formula, space group, functional, remark, result
CdHgZn₂Te₃Se, Pm, Stillinger-Weber (force field), -, unit cell volume (8 atoms) 235.8 Å³; volume per atom 29.48 Å³
Pt₂Au, Immm, r²SCAN, -, unit cell volume 95.92 Å³; number of formula units Z 2
Ca₁₈Mg₅PtO₂₄, P-1, PBE0, -, unit cell volume 617.3 Å³; number of formula units Z 1
GaSb, -, PET-MAD-S 1.6 (machine-learned potential), -, unit cell volume 231.3 Å³; number of formula units Z 4
Mn₂Ag₂AsS₆, C2, r²SCAN, doubtful, unit cell volume 418.3 Å³; number of formula units Z 2
SrZrSe₃, P6₃/mmc, PET-OMat-S (machine-learned potential), -, unit cell volume 278.0 Å³; number of atoms in the cell 10; volume per atom 27.80 Å³
CuGe₂Sb₃, Imm2, LDA, -, unit cell volume (Z = 2) 328.0 Å³
K₂PtC₂, P6₃/mmc, r²SCAN, -, unit cell volume 234.3 Å³; number of atoms in the cell 10
Nb₃Au, Pm-3n, r²SCAN, -, unit cell volume 141.8 Å³; number of formula units Z 2
delta′-NbN, -, LDA, -, unit cell volume (Z = 2) 41.79 Å³
Nb₄Pt, Fmmm, r²SCAN+SOC, -, unit cell volume (20 atoms) 347.6 Å³; volume per atom 17.38 Å³
TlSbS2, P21/m, HSE, -, unit cell volume 217.6 Å³; number of formula units Z 2
(ClO₂)BF₄, Cc, r²SCAN+rVV10, -, unit cell volume 398.4 Å³; number of formula units Z 4
Ag2PrO4, I41/a, GGA-PBE, -, unit cell volume 390.0 Å³; number of atoms in the cell 28; volume per atom 13.93 Å³
Ti₄Ir₄Si₃Ge, Pm, GGA-PBEsol, -, unit cell volume 173.5 Å³; number of atoms in the cell 12
YPtCuSi₂, P4/nmm, r²SCAN, -, unit cell volume (Z = 2) 165.5 Å³
Cs2AuBi, Cmcm, Hartree-Fock, -, unit cell volume 839.1 Å³; number of formula units Z 4
LaRuGa₂, P2₁/m, r²SCAN, -, unit cell volume (8 atoms) 155.8 Å³
ZrC₂, P6/mmm, GGA-PBEsol, -, unit cell volume 28.23 Å³; number of formula units Z 1
Na4WO5, I4, r²SCAN, -, unit cell volume (20 atoms) 248.3 Å³
PbTl₂MoWO₈, R3m, GGA-PBEsol, -, "unit cell volume (hexagonal axes, Z = 3) 677.0 Å³; volume per atom 17.36 Å³"
YCsO₂, P6₃/mmc, GGA-PBEsol, -, unit cell volume 161.2 Å³; number of formula units Z 2
In₄TeSeS₂, P3m1, PET-MAD-S 1.6+D3(BJ) (machine-learned potential), -, unit cell volume 233.7 Å³; number of formula units Z 1
alpha-PbO2-type GeO₂, -, SevenNet-l3i5 (machine-learned potential), -, unit cell volume 114.1 Å³; number of formula units Z 4; volume per atom 9.505 Å³